Calculated properties

Task: estimate the DFT-HSE06 result for C14 ScMn2.
Answer: formation energy 0.0 eV per atom

Q: What does DFT-r2SCAN give for Cd2HgSe2Te in Cm, #8?
A: The formation energy is -0.5 eV per atom.

Q: What does DFT-r2SCAN give for Ni2Si3 in P6_3/mmc, #194?
A: The formation energy is -0.4 eV per atom.

Task: estimate the LAK result for Cu3Ni in P6_3/mmc, #194 (remark: doubtful: it includes the strain energy of another functional's geometry).
Answer: formation energy 0.1 eV per atom

Q: What does DFT-r2SCAN give for ZrTaN in P4/nmm?
A: The formation energy is -1.3 eV per atom.

Task: estimate the DFT-r2SCAN result for BaSrAu2P2 in P-3m1, #164.
Answer: formation energy -1.0 eV per atom

Task: estimate the r2SCAN+U+rVV10 result for LiCuO2 in C2/m, #12 (no spin).
Answer: formation energy -1.2 eV per atom

Task: estimate the DFT-r2SCAN result for WNiRu2 in P4/mmm, #123.
Answer: formation energy 0.0 eV per atom

Q: What does LAK give for Y2CuAl in Fm-3m, #225 (remark: doubtful: it includes the strain energy of another functional's geometry)?
A: The formation energy is -0.3 eV per atom.

Q: What does DFT-PBEsol give for Ti3Ge in Pm-3n, #223?
A: The formation energy is -0.5 eV per atom.

Q: What does DFT-r2SCAN give for Zr4AgSi4 in C2/m?
A: The formation energy is -0.8 eV per atom.

Q: What does DFT-r2SCAN give for SrSO4 (strontium sulfate) in P2_1/c, #14?
A: The formation energy is -2.4 eV per atom.
As measured, SrSO4 (Pnma) has a formation enthalpy of -1444.7 kJ/mol (298 K).

Task: estimate the DFT-r2SCAN result for K2AgH3 in Cmce, #64.
Answer: formation energy -0.2 eV per atom

Task: estimate the DFT-r2SCAN result for NbSi in Cmcm.
Answer: formation energy -0.6 eV per atom

Task: estimate the rMS-RPBEl result for Ag2Hg2P2Se3S5 in P1, #1 (remark: doubtful: it includes the strain energy of another functional's geometry).
Answer: formation energy -0.1 eV per atom

Q: What does DFT-r2SCAN give for La2Bi4O9 in C2, #5?
A: The formation energy is -2.1 eV per atom.